We ran PBEsol+DMFT on ZrV5N6 (P-3m1) and found that its electronic heat capacity coefficient γ is 33.54 mJ/(mol K²).
We ran PBEsol+DMFT on Ag1 Co4 (R-3m) and found that its electronic heat capacity coefficient γ is 71.20 mJ/(mol K²).
When MnIr8 (I4/mmm) is calculated with PBEsol+DMFT, the electronic heat capacity coefficient γ is 33.606 mJ/(mol K²).
We ran PBEsol+DMFT on Al1 Nb4 Ti5 (P4/mmm) (in the Ti<sub>5</sub>W<sub>4</sub>Al lattice) and found that its electronic heat capacity coefficient γ is 45.77 mJ/(mol K²).
We ran PBEsol+DMFT on C1 Fe2 Ge2 Lu1 Y1 (Cm) and found that its electronic heat capacity coefficient γ is 10.192 mJ/(mol K²).
We ran PBEsol+DMFT on a (100)-oriented surface of Mo1 Nb1 W4 (C2/m) (7.8 Å slab) and found that its electronic heat capacity coefficient γ is 11.052 mJ/(mol K²).
We ran PBEsol+DMFT on ZrScFe7 (Cm) and found that its electronic heat capacity coefficient γ is 151.29 mJ/(mol K²).
When L12 NbRu<sub>3</sub> (Pm-3m) is calculated with PBEsol+DMFT, the electronic heat capacity coefficient γ is 12.068 mJ/(mol K²).
When a (110)-oriented surface of ordered Zr<sub>0.2</sub>Ti<sub>0.8</sub>Fe (P4/mmm) (4.2 Å slab) is calculated with PBEsol+DMFT, the electronic heat capacity coefficient γ is 15.796 mJ/(mol K²).
When TiB2 (R-3m) is calculated with PBEsol+DMFT, the electronic heat capacity coefficient γ is 2.751 mJ/(mol K²). Measurements on TiB2 (P6/mmm) find a Sommerfeld coefficient of 1.401 mJ/(mol K²).
We ran PBEsol+DMFT on WMoVCrC2 (P4mm) and found that its electronic heat capacity coefficient γ is 7.074 mJ/(mol K²).
When Hf3 N6 Nb1 Ta2 (P3m1) is calculated with PBEsol+DMFT, the electronic heat capacity coefficient γ is 8.71 mJ/(mol K²).
When the (110) surface of ScZrRuFe (F-43m) (4.5 Å film) is calculated with PBEsol+DMFT, the electronic heat capacity coefficient γ is 52.60 mJ/(mol K²).
We ran PBEsol+DMFT on Hf1 S8 Ti1 V1 Zr1 (P2/m) and found that its electronic heat capacity coefficient γ is 32.16 mJ/(mol K²).
When Au2 Ni5 Rh4 (P-1) (in the Co<sub>2</sub>Rh<sub>4</sub>Ni<sub>5</sub> lattice) is calculated with PBEsol+DMFT, the electronic heat capacity coefficient γ is 62.24 mJ/(mol K²).
When Nb3 O9 Pb2 Sn1 (Cmmm) is calculated with PBEsol+DMFT, the electronic heat capacity coefficient γ is 17.28 mJ/(mol K²).
We ran PBEsol+DMFT on NiMoP2 (P63/mmc) and found that its electronic heat capacity coefficient γ is 2.724 mJ/(mol K²).
We ran PBEsol+DMFT on Co7 Ge1 (Fm-3m) and found that its electronic heat capacity coefficient γ is 96.40 mJ/(mol K²).
When NbRh2Al3 (P4/mmm) is calculated with PBEsol+DMFT, the electronic heat capacity coefficient γ is 6.564 mJ/(mol K²).
When Ta2Co (I4/mcm) (+3% uniaxial strain along [110], other dimensions held) is calculated with PBEsol+DMFT, the electronic heat capacity coefficient γ is 6.639 mJ/(mol K²).
We ran PBEsol+DMFT on MoVS3Se (P3m1) and found that its electronic heat capacity coefficient γ is 12.384 mJ/(mol K²).
We ran PBEsol+DMFT on Mn2 S3 (R-3c) (at a pressure of 4.5 GPa) and found that its electronic heat capacity coefficient γ is 57.25 mJ/(mol K²).
When La3Co2Si2N3 (I4/mmm) is calculated with PBEsol+DMFT, the electronic heat capacity coefficient γ is 7.44 mJ/(mol K²).
When Pb1 Sb1 Ti2 Zr2 (I4mm) is calculated with PBEsol+DMFT, the electronic heat capacity coefficient γ is 15.330 mJ/(mol K²).